Ga2Ir2NiFeTi2 (No. 115) by DFT-r2SCAN -> absolute value of the nuclear quadrupole coupling constant of gallium 4.10 MHz, highest-frequency Ga NQR line 2.20 MHz
CuNa2Br4 (No. 12) by r2SCAN+U+rVV10 -> absolute value of the nuclear quadrupole coupling constant of copper 60.1 MHz, highest-frequency Cu NQR line 30.0 MHz
TiZnBi2O6 (No. 8) by r2SCAN+rVV10 -> absolute value of the nuclear quadrupole coupling constant of titanium 5.17 MHz, highest-frequency Ti NQR line 1.02 MHz
ThK2F6 (No. 71) by DFT-r2SCAN -> absolute value of the nuclear quadrupole coupling constant of thorium 1905 MHz, highest-frequency Th NQR line 507 MHz